TaMo3S6Se2 (space group P-6m2, no. 187), Cl at the S position (ClS) (site 3 of 3), on 1 of 18 sublattice sites by r2SCAN+SOC (remark: doubtful: it includes the strain energy of another functional's geometry) → ΔE_sub 1.0 eV
corundum-type gallia, Ge at the O position (GeO), on 1 of 24 sublattice sites by DFT (r2SCAN) → ΔE_sub 8.6 eV
Bi2Te3-type indium sesquitelluride (space group R-3m, no. 166), P at the In position (PIn), on 1 of 14 sublattice sites by DFT-PBEsol (remark: doubtful: it includes the strain energy of another functional's geometry) → ΔE_sub 1.5 eV
Au12Ge (space group Im-3, no. 204), Pd at the Au position (PdAu), on 1 of 24 sublattice sites by DFT-PBEsol → ΔE_sub -0.4 eV
Y6Co2Zn (space group Immm), Fe substituting for Co (9-fold site), 1 in 8 by r2SCAN+rVV10 (remark: doubtful: it includes the strain energy of another functional's geometry) → ΔE_sub 0.3 eV
ScIn2AlN4 (space group R3m), Pb substituting for Al, 1 in 4 by optB88-vdW (remark: doubtful: it includes the strain energy of another functional's geometry) → ΔE_sub 5.8 eV
RbSr2O6I (space group R-3, no. 148), Br at the I position (BrI), on 1 of 4 sublattice sites by hybrid DFT (HSE06) → ΔE_sub 4.8 eV
NiCr2TiO6 (space group R3), Bi substituting for Ti, 1 in 4 by AM05 (remark: doubtful: it includes the strain energy of another functional's geometry) → ΔE_sub 7.3 eV
MnWO4 (space group P-1), Cu substituting for Mn, 1 in 6 by hybrid DFT (HSE06) → ΔE_sub 3.7 eV
MoAl4 (space group P1), Cd substituting for Al (site 2 of 7), 1 in 24 by DFT-PBEsol (remark: doubtful: it relaxed to a cell whose proportions differ from the given one's by over 8%) → ΔE_sub 1.4 eV
Ca4InSb (space group P4/mmm), P substituting for Sb, 1 in 4 by r2SCAN+D3(BJ)-ATM → ΔE_sub 0.2 eV
Sr6RhPt (space group P-31c, no. 163), Al at the Pt position (AlPt), on 1 of 4 sublattice sites by SevenNet-0 (machine-learned potential) → ΔE_sub 2.4 eV
LaRh2GaGe (space group I4mm, no. 107), Sn at the Ga position (SnGa), on 1 of 5 sublattice sites by DFT (r2SCAN) → ΔE_sub 0.5 eV
In3Te4 (space group R-3m), S substituting for Te (3-fold site), 1 in 16 by OFR2 (remark: doubtful: it includes the strain energy of another functional's geometry) → ΔE_sub -0.4 eV
trigonal elemental selenium (space group P3_121, no. 152), substitutional Bi atom (BiSe), on 1 of 27 sublattice sites by r2SCAN+D3(BJ) (remark: doubtful) → ΔE_sub 0.0 eV
BaInSnH (space group P3m1, no. 156), Pb at the In position (PbIn), on 1 of 9 sublattice sites by DFT-PBEsol (remark: doubtful) → ΔE_sub 0.9 eV
Ca2TiPd3Sb4 (space group C222, no. 21), Sn at the Sb position (SnSb) (site 1 of 3), on 1 of 12 sublattice sites by AM05 (remark: doubtful: it includes the strain energy of another functional's geometry) → ΔE_sub -0.2 eV
Ga2GeO5 (space group Pnnm, no. 58), Sn at the Ga position (SnGa) (6-fold site), on 1 of 8 sublattice sites by r2SCAN+rVV10 (remark: doubtful: it includes the strain energy of another functional's geometry) → ΔE_sub 2.4 eV
BeLa3LuS7 (space group P6_3, no. 173), Sb at the S position (SbS) (site 1 of 3), on 1 of 14 sublattice sites by PET-OMat-S+D3(BJ) (machine-learned potential) → ΔE_sub 3.9 eV
cubic BaMoO3, La at the Ba position (LaBa), on 1 of 8 sublattice sites by r2SCAN+SOC (remark: doubtful) → ΔE_sub -0.2 eV
Mg15Sb (space group P-6m2, no. 187), Ag at the Mg position (AgMg) (site 2 of 5), on 1 of 45 sublattice sites by LAK (remark: doubtful: it includes the strain energy of another functional's geometry) → ΔE_sub -0.2 eV
Ni2ZrGe2 (space group I4/mmm, no. 139), Zn at the Ge position (ZnGe), on 1 of 10 sublattice sites by hybrid DFT (HSE06) → ΔE_sub 1.3 eV
SbTe (space group P-3m1, no. 164), Pt at the Sb position (PtSb) (site 3 of 3), on 1 of 18 sublattice sites by HSE06+D3(BJ) (remark: doubtful: it includes the strain energy of another functional's geometry) → ΔE_sub 0.2 eV
SrCa2Zn2 (space group P4/mbm, no. 127), Ga at the Zn position (GaZn), on 1 of 12 sublattice sites by AM05 (remark: doubtful: it includes the strain energy of another functional's geometry) → ΔE_sub -0.8 eV
teepleite (Na2H4BO4Cl), F at the Cl position (FCl), on 1 of 4 sublattice sites by DFT-PBEsol → ΔE_sub -1.4 eV
HgTe (space group F-43m), Fe substituting for Hg, 1 in 16 by DFT (r2SCAN) (remark: doubtful) → ΔE_sub 0.6 eV
WRh3 (space group P6_3/mmc, no. 194), Pd at the W position (PdW), on 1 of 6 sublattice sites by DFT (r2SCAN) → ΔE_sub 1.4 eV
La5In3O (space group Fmmm), Fe substituting for In (9-fold site), 1 in 12 by r2SCAN+rVV10 → ΔE_sub 3.1 eV
LaPd2GeSb (space group Cmme, no. 67), Pb at the Ge position (PbGe), on 1 of 6 sublattice sites by DFT (r2SCAN) → ΔE_sub 0.8 eV
ZrCu4Al (space group F-43m, no. 216), Si at the Al position (SiAl), on 1 of 4 sublattice sites by r2SCAN+SOC → ΔE_sub 1.1 eV
magnesium metasilicate post-perovskite, Lu at the Mg position (LuMg), on 1 of 6 sublattice sites by hybrid DFT (HSE06) (remark: doubtful: it includes the strain energy of another functional's geometry) → ΔE_sub 2.5 eV
chalcopyrite copper indium ditelluride, Hf at the In position (HfIn), on 1 of 8 sublattice sites by N12 (remark: doubtful: it includes the strain energy of another functional's geometry) → ΔE_sub 0.7 eV